compound  symmetry  method  result
tetragonal Ni8B4H3  P-42m, no. 111  DFT-r2SCAN  magnetic moment per atom 0.00 μB per atom
InGeTe3  R-3  HSE06+D3  volume 29.5 A^3/atom